ZrFe2SrO6 (No. 44) by MACE-MPA-0 (machine-learned potential) -> volume of the conventional unit cell (20 atoms) 240.7 Å³
AlGaN2 (No. 156) by PET-OMAD-S (machine-learned potential) -> unit-cell volume 87.43 Å³, number of formula units Z 2
ScB3N4 (No. 8) by PET-MAD-S 1.6 (machine-learned potential) -> unit-cell volume (Z = 2) 136.7 Å³
Zn2NBr (No. 33) by PET-OMAD-S (machine-learned potential) -> unit cell volume (16 atoms) 279.4 Å³, volume per atom 17.46 Å³
rhombohedral BiAlO3 (R3c) by MACE-MPA-0 (machine-learned potential) -> cell volume V (hexagonal axes) 348.5 Å³, number of atoms in the cell 30, volume per atom 11.62 Å³
Ba2SiTe2S2 (No. 11) by r2SCAN+rVV10 -> unit-cell volume (Z = 2) 439.0 Å³
Pd3LaSe4 (No. 223) by r2SCAN+rVV10 -> unit-cell volume 349.9 Å³, number of formula units Z 2, volume per atom 21.87 Å³
BeO (P42/mnm) by DFT-PBEsol -> cell volume (Z = 4) 57.07 Å³, volume per atom 7.134 Å³
LiCs3Ge4O10 (No. 113) by DFT-HSE06 -> cell volume 723.6 Å³, number of formula units Z 2
Ta4In2O11 (No. 167) by DFT-HSE06 -> volume of the conventional unit cell (hexagonal axes) 1283 Å³, number of atoms in the cell 102
CuYS2 (No. 10) by DFT-PBEsol -> unit cell volume 157.1 Å³, number of atoms in the cell 8, volume per atom 19.63 Å³
Mn2F3I (No. 8) by HSE06+D3 (remark: not the ground state) -> volume of the conventional unit cell 280.3 Å³, number of atoms in the cell 12
GdCrO4 (I41/amd) by DFT-r2SCAN -> unit cell volume 325.7 Å³, number of atoms in the cell 24
GaPSe2S2 (C2) by r2SCAN+rVV10 -> volume of the conventional unit cell (Z = 2) 287.5 Å³
Bi2NiO5 (Cc) by r2SCAN+U+rVV10 -> unit-cell volume 434.6 Å³, number of atoms in the cell 32
Pd2GeSi (No. 31) by DFT-PBEsol -> unit cell volume 121.4 Å³, number of formula units Z 2